Q: What does r2SCAN give for Ba₄AgTa₃O₁₂ in R-3?
A: The net moment per formula unit is 0.00 μB.

Task: estimate the r2SCAN result for LaMo₂B₆ in Immm.
Answer: net moment per formula unit 0.00 μB

Task: estimate the r2SCAN result for Ni₄Al₃Ge in Im-3m.
Answer: net moment per formula unit 0.00 μB

Task: estimate the r2SCAN result for InGaCrAlO₆ in R3 (remark: another spin order may be lower).
Answer: net moment per formula unit 3.0 μB

Task: estimate the HSE06 result for chalcopyrite-type LiPN₂.
Answer: net moment per formula unit 0.00 μB

Q: What does HSE06 give for Mn₂OTe in P-6m2?
A: The net moment per formula unit is 0.00 μB.

Q: What does r²SCAN+D4 give for Ac₂Ga₂Te in R-3m?
A: The net moment per formula unit is 0.00 μB.

Q: What does r2SCAN give for Co₃IrB₄ in Pm (remark: the magnetic order is undecided)?
A: The net moment per formula unit is 0.00 μB.

Task: estimate the r²SCAN+rVV10 result for NH₄CoF₃ in I4/mcm.
Answer: net moment per formula unit 0.00 μB

Task: estimate the r2SCAN result for NiRuRh₆ in P4/mmm.
Answer: net moment per formula unit 0.00 μB

Q: What does r2SCAN give for CaBi₂Se₄ in R-3m?
A: The net moment per formula unit is 0.00 μB.

Task: estimate the r²SCAN+rVV10 result for KNb₂AsS₂ in P-6m2.
Answer: net moment per formula unit 0.00 μB